CaCuAl in P-62m by DFT (r2SCAN) → V/N 19.8 Å³/atom
Ba2ZnN2 in I4/mmm, V_{Zn}, in the growth that favours it most by r2SCAN with HSE06 band edges → defect formation energy with EF halfway between the VBM and CBM 0.34 eV
Au2Sn in P4/nmm by DFT (LDA) → formation energy from the elements -0.11 eV per atom
Ra2CmF8 in C2/m by DFT (r2SCAN) → formation energy relative to the convex hull 1 meV/atom, cohesion energy 5.09 eV per atom, density ρ 7.59 g cm⁻³, net magnetic moment 6 μB per formula unit, SOC-corrected formation energy -3.857 eV per atom
Mg8Pd2In in C2/m by DFT (r2SCAN) → 400–700 nm absorption cross section per volume of a sphere in water in the small-particle limit 12 μm²/μm³, 700–1350 nm absorption cross section per volume of a sphere in water in the small-particle limit 3.0 μm²/μm³
GeNb2O6 in C2/c by DFT (r2SCAN) → density ρ 5.17 g cm⁻³
Ta11Al4 in P2/m by DFT (r2SCAN) → ħω_p 1.87 eV, RMS Fermi velocity 1.91 ×10⁵ m/s, λ × ρ0 29.1 ×10⁻¹⁶ Ω m², plasma frequency along the direction where it is lowest 1.76 eV, maximum Drude plasma frequency 1.95 eV, ρλ product along the best axis 27.9 ×10⁻¹⁶ Ω m²
Hf4CAs2N in P-3m1 by DFT (r2SCAN) (remark: metallic, and in good metals electrons carry most of the heat) → ratio of bulk modulus to shear modulus 1.52, speed of sound (longitudinal) 5.41 km/s, vt 3.20 km/s, average sound velocity 3.54 km/s, Debye temperature θD 423 K, minimal lattice thermal conductivity (k_min) 1.1 W/(m·K)
BiSe2 in C2/m by r2SCAN+rVV10 → net magnetization 0.00 μ_B/atom
Re7Ir in P-3m1 by DFT (r2SCAN) → TDDFT absorption depth at 30.4 nm 33.1 nm, TDDFT absorption depth at 58.4 nm 3.9 nm, TDDFT reflectance at 30.4 nm 0.37 %, TDDFT reflectance at 58.4 nm 48.4 %
CaSc2TiO6 in R3 by r2SCAN+D3(BJ)-ATM → average high-frequency dielectric constant 4.494, long-wavelength index of refraction (isotropic average) 2.120, optical birefringence (extraordinary minus ordinary) -0.075
P4/nmm CaHI(001)/F-43m NbFeSb(110) heterojunction by r2SCAN+rVV10 with HSE06 band edges → valence-band edge of CaHI above that of NbFeSb -2.55 eV, conduction-band edge of CaHI above that of NbFeSb 0.11 eV